DFT results

According to PBE, MgCd2Zn3Se6 [P31m] (remark: doubtful: the cell isn't fully relaxed) has a cell volume V of 317.9 Å³, a number of formula units Z of 1 and a volume per atom of 26.49 Å³.

At the r2SCAN level, Mg2BN2Br [C2/c] shows a cell volume V (24 atoms) of 369.1 Å³.

According to r2SCAN, SrPdCd4 [Pmma] has a cell volume V (12 atoms) of 284.5 Å³.

According to PBEsol, RhLiCu4 [F-43m] has a cell volume V of 296.1 Å³ and a number of formula units Z of 4.

According to PBEsol, Ni8Te [I4/mmm] has a cell volume V of 203.3 Å³, a number of atoms in the cell of 18 and a volume per atom of 11.29 Å³.

According to GFN1-xTB (tight binding), InAlP2 [P-4m2] has a cell volume V of 190.7 Å³, a number of atoms in the cell of 8 and a volume per atom of 23.83 Å³.

According to MACE-MPA-0 (machine-learned potential), Mo4AuGeC2 [P-6m2] has a cell volume V (Z = 1) of 106.4 Å³.

At the PBEsol level, CSi7 [Cm] shows a cell volume V (Z = 2) of 274.7 Å³.

According to r2SCAN, KFeSe2 [I-42d] has a cell volume V of 463.0 Å³ and a number of atoms in the cell of 16.

At the SevenNet-l3i5 (machine-learned potential) level, Y2ScAlO6 [R-3] shows a cell volume V (hexagonal axes, Z = 3) of 350.5 Å³.

According to r2SCAN, Bi6TcO12 [P-1] has a cell volume V of 289.9 Å³, a number of atoms in the cell of 19 and a volume per atom of 15.26 Å³.

According to rev-vdW-DF2, cinnabar (HgS) has a cell volume V of 144.9 Å³ and a number of formula units Z of 3.